Ac4C9 in I-43d; r2SCAN meta-GGA; unit cell volume (Z = 4): 903.2 Å³
IrAgCu6 in P4/mmm; r2SCAN meta-GGA; unit-cell volume: 100.7 Å³; number of formula units Z: 1
InHgF3 in #221; r2SCAN meta-GGA; unit cell volume (5 atoms): 93.44 Å³; volume per atom: 18.69 Å³
Li2Mg2NiIrSn2 in #115; r2SCAN meta-GGA; cell volume V (8 atoms): 126.4 Å³
GeSiN2O in Cm; DFT (PBE); unit cell volume: 264.1 Å³; number of formula units Z: 4
CaAuAsO4 in #63; r2SCAN meta-GGA; volume of the conventional unit cell (Z = 4): 393.7 Å³; volume per atom: 14.06 Å³
ilmenite-type NiMnO3 in R-3; r2SCAN meta-GGA; volume of the unit cell (hexagonal axes, Z = 6): 279.0 Å³
SrMg4O5 in #11; r2SCAN meta-GGA; unit cell volume (80 atoms): 900.8 Å³; volume per atom: 11.26 Å³
TiMoCAs in #186; r2SCAN+SOC; cell volume (Z = 2): 105.5 Å³
Sr5Si2N6 in #15; r2SCAN meta-GGA; unit cell volume: 862.7 Å³; number of atoms in the cell: 52; volume per atom: 16.59 Å³
PbSnS2 in #38; r2SCAN+rVV10; unit cell volume: 198.0 Å³; number of atoms in the cell: 8; volume per atom: 24.74 Å³
SnHfO4 in Cmmm; DFT-LDA; cell volume: 144.6 Å³; number of atoms in the cell: 12; volume per atom: 12.05 Å³
Ba3LaTi4O12 in P4/mmm; r2SCAN+U; cell volume V (Z = 1): 252.8 Å³; volume per atom: 12.64 Å³
potassium monoxide in #136; MACE-MPA-0 (machine-learned potential); cell volume V: 161.9 Å³; number of formula units Z: 2
magnesium phosphide in #164; r2SCAN+rVV10; unit cell volume: 96.15 Å³; number of formula units Z: 1; volume per atom: 19.23 Å³
beta-TaNO in P21/c; DFT (PBE); conventional cell volume (12 atoms): 128.5 Å³
CsCo20Ge6 in #164; r2SCAN meta-GGA; cell volume (27 atoms): 365.3 Å³; volume per atom: 13.53 Å³
AlGaP2 in #115; PBE+D3(BJ); unit-cell volume: 81.37 Å³; number of formula units Z: 1
Pt2SSe3 in P1; optB88-vdW (remark: doubtful: it relaxed to a cell whose proportions differ from the given one's by over 8%); cell volume (6 atoms): 127.8 Å³; volume per atom: 21.30 Å³
pyrite-type silicon diarsenide; optB88-vdW; unit-cell volume (Z = 4): 230.0 Å³; volume per atom: 19.17 Å³
HfZr2CN2 in #164; DFT (PBEsol); unit cell volume (Z = 1): 71.96 Å³
BaAu in R-3m; PET-OMat-S (machine-learned potential); volume of the conventional unit cell (hexagonal axes, 12 atoms): 497.8 Å³; volume per atom: 41.49 Å³
BaSiBi in C2/m; r2SCAN meta-GGA; conventional cell volume (96 atoms): 3270 Å³
NbVMo in #156; SevenNet-l3i5 (machine-learned potential); cell volume V (3 atoms): 47.09 Å³